Task: estimate the r2SCAN with HSE06 band edges result for Cl at the O position in X1-Y<sub>2</sub>SiO<sub>5</sub> (site multiplicity 4, Wyckoff letter e, coordinates 0.11 0.12 0.94) (remark: further charges may be stable).
Answer: unpaired electron number in the q = +1 state 0.00, unpaired electron number in the q = 0 state 1 and unpaired electron number in the q = -1 state 0.00

Task: estimate the r2SCAN+rVV10 with HSE06 band edges result for Ni at the Bi position in rubidium actinium bismuth sulfide Rb<sub>3</sub>Ac<sub>2</sub>BiS<sub>6</sub> in C2/m, #12.
Answer: unpaired electron number in the q = +3 state 4, unpaired electron number in the q = +1 state 0.00, unpaired electron number in the q = -1 state 2, unpaired electron number in the q = -2 state 1 and unpaired electron number in the q = -3 state 0.00